Computed values

indium(III) antimonide-I was studied in revTPSS, where its conventional cell volume equals 280.6 Å³ and its number of formula units Z equals 4.
Within DFT (PBEsol), rhombohedral Sc2NiInO6 (space group R3, #146) is found to have a conventional cell volume (hexagonal axes) of 334.5 Å³ and a number of atoms in the cell of 30.
hexagonal TiMnRh6 (space group P63/mmc, #194) was studied in DFT (PBE), where its conventional cell volume equals 223.7 Å³ and its number of formula units Z equals 2.
Within hybrid DFT (HSE06), orthorhombic CsSrBr3 (cesium strontium bromide) (space group Pnma, #62) is found to have a conventional cell volume (20 atoms) of 808.4 Å³ and a volume per atom of 40.42 Å³.
rhombohedral SbAt3 (space group R-3, #148) was studied in DFT (LDA), where its conventional cell volume (hexagonal axes, Z = 6) equals 973.1 Å³.
Within MACE-MPA-0 (machine-learned potential), monoclinic NaPbCoH6 (space group Cm, #8) (remark: doubtful: it relaxed to a cell whose proportions differ from the given one's by over 8%) is found to have a conventional cell volume (18 atoms) of 226.1 Å³.
Within DFT (PBE), ZrSiO4 (space group F-43m) is found to have a conventional cell volume of 570.4 Å³ and a number of formula units Z of 4.
hexagonal Mo3N (space group P6322, #182) was studied in DFT (r2SCAN), where its conventional cell volume equals 105.0 Å³, its number of atoms in the cell equals 8 and its volume per atom equals 13.13 Å³.
Within MACE-MPA-0 (machine-learned potential), hexagonal Pu (plutonium) (space group P63/m, #176) is found to have a conventional cell volume (8 atoms) of 169.2 Å³.
Within r²SCAN+rVV10, trigonal Si2O3NH (space group P31, #144) is found to have a conventional cell volume of 232.9 Å³ and a number of formula units Z of 3.
monoclinic Bi3GaO6 (space group P21/c, #14) was studied in SevenNet-l3i5 (machine-learned potential), where its conventional cell volume equals 286.3 Å³ and its number of formula units Z equals 2.
Within HSE12s, Au6Cu2Zn (space group Fmmm) (remark: doubtful: it relaxed to a cell whose proportions differ from the given one's by over 8%) is found to have a conventional cell volume (Z = 4) of 578.4 Å³ and a volume per atom of 16.07 Å³.
Within DFT (PBEsol), ZrSnO4 (space group P21/c) is found to have a conventional cell volume of 149.8 Å³, a number of formula units Z of 2 and a volume per atom of 12.48 Å³.
orthorhombic La2Ni2In (space group Cmmm, #65) was studied in DFT (r2SCAN), where its conventional cell volume equals 231.2 Å³ and its number of atoms in the cell equals 10.
hexagonal CaZnOS (calcium zinc oxysulfide) (space group P63mc, #186) was studied in DFT (r2SCAN), where its conventional cell volume equals 138.1 Å³ and its number of atoms in the cell equals 8.
Within DFT (PBEsol), tetragonal Y2RuNi (space group P4/mmm, #123) is found to have a conventional cell volume (4 atoms) of 74.97 Å³.